- MgZr2Al (P4/mmm): r²SCAN volume of the conventional unit cell (Z = 1) 83.40 Å³
- GaIr (Pnma, orthorhombic): r²SCAN volume of the conventional unit cell (Z = 4) 118.7 Å³
- Pd12MgY3 (P4/mmm, tetragonal): r²SCAN volume of the conventional unit cell 267.0 Å³, number of formula units Z 1
- Tc2Al3 (P-3m1): r²SCAN volume of the conventional unit cell (5 atoms) 82.25 Å³
- RbAgH2 (I-42d): r²SCAN volume of the conventional unit cell (16 atoms) 279.5 Å³
- Al3NPSb (Cm, monoclinic): PET-OMAD-S (machine-learned potential) volume of the conventional unit cell (Z = 2) 220.0 Å³
- ordered Cd0.5Zn0.5O (R-3m, rhombohedral): AM05 volume of the conventional unit cell (hexagonal axes, 12 atoms) 136.2 Å³, volume per atom 11.35 Å³
- HgK2Te (Fm-3m, cubic): r²SCAN volume of the conventional unit cell 571.4 Å³, number of formula units Z 4